Ca3 Ga4 O9 [Cmm2, no. 35]
functional: HSE06 hybrid DFT
volume of the conventional unit cell: 1288 Å³
number of atoms in the cell: 96
volume per atom: 13.42 Å³

La4LuSc3O12 [P-1]
functional: GGA-PBEsol
conventional cell volume (20 atoms): 268.8 Å³

Pd3PtCu4 [Im-3m]
functional: r2SCAN+SOC
cell volume (Z = 2): 212.1 Å³
volume per atom: 13.26 Å³

TaNb3C3 [R3m]
functional: HSE12s
unit-cell volume (hexagonal axes): 256.2 Å³
number of atoms in the cell: 21
volume per atom: 12.20 Å³

In5 Ir1 Lu1 [P4/mmm, no. 123]
functional: r2SCAN meta-GGA
unit cell volume: 157.2 Å³
number of atoms in the cell: 7
volume per atom: 22.46 Å³

Ruddlesden–Popper Cs2CdCl4
functional: GGA-PBE
cell volume: 496.0 Å³
number of formula units Z: 2

Au6 K4 S5 [P-62c, no. 190]
functional: r2SCAN+rVV10
cell volume (30 atoms): 774.6 Å³

Tl2CdGeTe4 [I-42m]
functional: r2SCAN meta-GGA
unit-cell volume (16 atoms): 526.6 Å³

WIn2PO8 [Cmmm]
functional: HSE06 hybrid DFT
unit cell volume (Z = 2): 261.4 Å³
volume per atom: 10.89 Å³

Cu4 La3 Pd4 [Immm, no. 71]
functional: r2SCAN meta-GGA
cell volume: 428.7 Å³
number of atoms in the cell: 22

In2 S2 Se1 Si1 [C2/m, no. 12]
functional: r2SCAN+rVV10
cell volume V (24 atoms): 626.6 Å³

Au1 F4 Mo1 O2 [P-1, no. 2]
functional: r2SCAN meta-GGA
unit cell volume (16 atoms): 236.3 Å³
volume per atom: 14.77 Å³

N1 Ti1 V1 [P4/mmm, no. 123]
functional: PET-OMat-S (machine-learned potential)
unit cell volume: 34.74 Å³
number of atoms in the cell: 3

Ge1 Si1 Ti2 [C2/m, no. 12]
functional: PET-MAD-S 1.6 (machine-learned potential)
cell volume: 121.8 Å³
number of formula units Z: 2
volume per atom: 15.22 Å³

O3 Sn2 [C2/m, no. 12]
functional: DFT-LDA
volume of the conventional unit cell: 292.1 Å³
number of atoms in the cell: 20
volume per atom: 14.60 Å³

Ag1 O4 Sc1 Sr2 [P4/mmm, no. 123]
functional: HSE06 hybrid DFT
unit cell volume (8 atoms): 135.6 Å³

Hf2 O8 Si1 Ti1 [I-4m2, no. 119]
functional: GGA-PBEsol
cell volume V (24 atoms): 272.0 Å³

Ti2V2CN3 [Pm]
functional: r2SCAN meta-GGA
conventional cell volume (Z = 1): 73.32 Å³

Zn3S2Se [R3m]
functional: r2SCAN meta-GGA
volume of the conventional unit cell (hexagonal axes, Z = 6): 741.6 Å³

Ge9Si7 [Pm]
functional: GGA-PBEsol
conventional cell volume: 345.5 Å³
number of formula units Z: 1

Al1 Ru3 Sn1 Y1 [P63/mmc, no. 194]
functional: DFT-LDA
unit cell volume: 211.4 Å³
number of atoms in the cell: 12

Nb2Ni5Al [Pmmm]
functional: r2SCAN meta-GGA
unit cell volume (8 atoms): 102.5 Å³

Zr3NbMoMnGe3 [Immm]
functional: r2SCAN meta-GGA
cell volume (36 atoms): 644.0 Å³

Ag1 Cu1 I2 [P-3m1, no. 164]
functional: HSE06+D3
unit-cell volume: 224.4 Å³
number of atoms in the cell: 8

Ti4NbN5 [R-3m]
functional: GGA-PBEsol
volume of the conventional unit cell (hexagonal axes, Z = 3): 286.4 Å³

TiAgAl2 [I-4m2]
functional: EAM (force field)
remark: doubtful: it relaxed to a cell whose proportions differ from the given one's by over 8%
unit-cell volume: 138.7 Å³
number of atoms in the cell: 8
volume per atom: 17.33 Å³

In4TiO8 [R3]
functional: r2SCAN meta-GGA
unit cell volume (hexagonal axes): 1513 Å³
number of atoms in the cell: 117

PbTa2PS2 [P-6m2]
functional: r2SCAN meta-GGA
conventional cell volume: 119.0 Å³
number of atoms in the cell: 6

Be1 S1 Te2 Zn2 [P63mc, no. 186]
functional: HSE06 hybrid DFT
unit-cell volume: 284.3 Å³
number of formula units Z: 2

ZnCN2 [I-42d]
functional: GGA-PBEsol
cell volume V (Z = 8): 416.4 Å³
volume per atom: 13.01 Å³

F1 Li3 O1 [P63/mmc, no. 194]
functional: r2SCAN meta-GGA
volume of the conventional unit cell (Z = 2): 88.50 Å³

F6 K1 Rb2 Rh1 [Fm-3m, no. 225]
functional: GGA-PBEsol
cell volume (Z = 4): 699.8 Å³
volume per atom: 17.50 Å³